Simulation summary

MgThO3 in Pnma by r2SCAN → unit-cell volume 246.0 Å³, number of atoms in the cell 20, volume per atom 12.30 Å³
Ag2BrI in P4/mmm by PET-OMat-S (machine-learned potential) → unit cell volume (4 atoms) 108.2 Å³
AlAs2In5P4 in Cm, no. 8 by PBEsol → cell volume V 609.3 Å³, number of formula units Z 2, volume per atom 25.39 Å³
CdSnTe2 in P4mm, no. 99 by LDA → volume of the conventional unit cell (Z = 1) 116.0 Å³, volume per atom 29.00 Å³
Cs2Ga2S3Te in P1, no. 1 by PET-OMat-S+D3(BJ) (machine-learned potential) → volume of the conventional unit cell 265.3 Å³, number of atoms in the cell 8
Lu2MoO6 in I-42m, no. 121 by PBEsol → unit-cell volume (18 atoms) 240.0 Å³, volume per atom 13.33 Å³
CoHg2Ni in P4/mmm, no. 123 by LDA (remark: not the ground state; doubtful: it relaxed to a cell whose proportions differ from the given one's by over 8%) → cell volume 57.44 Å³, number of atoms in the cell 4
antimony trifluoride in Pm-3m, no. 221 by PET-MAD-S 1.6 (machine-learned potential) → volume of the unit cell 85.31 Å³, number of atoms in the cell 4